Computed values

| Crystal | Symmetry | Functional | Result |
|---|---|---|---|
| TiIrSi<sub>2</sub> | Pmmm | r2SCAN | unit cell volume 54.42 Å³; number of atoms in the cell 4 |
| CsMg<sub>4</sub>P<sub>3</sub> | P4/mmm | r2SCAN | conventional cell volume (Z = 1) 201.4 Å³; volume per atom 25.17 Å³ |
| SnPb<sub>3</sub> | Pm-3m | LAK | conventional cell volume (Z = 1) 135.0 Å³ |
| MgLaCuP<sub>2</sub> | Cm | PBEsol | conventional cell volume (Z = 2) 199.8 Å³; volume per atom 19.98 Å³ |
| Zr<sub>5</sub>Ti<sub>5</sub>Sn<sub>6</sub> | Amm2 | r2SCAN | conventional cell volume 660.5 Å³; number of formula units Z 2 |
| Nb<sub>4</sub>InAlC<sub>2</sub> | P-6m2 | r2SCAN | unit cell volume 121.5 Å³; number of formula units Z 1 |
| Cu2CdSnTe4 | I-42m | vdW-DF2 | unit cell volume 550.2 Å³; number of atoms in the cell 16; volume per atom 34.39 Å³ |
| Sc<sub>4</sub>Pd<sub>5</sub>Al | P4/mmm | r2SCAN | unit-cell volume 171.5 Å³; number of formula units Z 1 |
| Sr<sub>3</sub>Hg<sub>3</sub>Bi<sub>4</sub> | I-43d | r²SCAN+rVV10 | unit cell volume 1241 Å³; number of formula units Z 4 |
| trigonal Se | - | PBE+D3 | volume of the conventional unit cell (3 atoms) 77.79 Å³; volume per atom 25.93 Å³ |
| EuIn<sub>2</sub>As<sub>2</sub> | P6<sub>3</sub>/mmc | B3LYP | volume of the unit cell (10 atoms) 295.8 Å³; volume per atom 29.58 Å³ |
| ordered W<sub>0.5</sub>Mo<sub>0.5</sub>Se<sub>2</sub> | P-6m2 | optB88-vdW | cell volume V (6 atoms) 128.0 Å³ |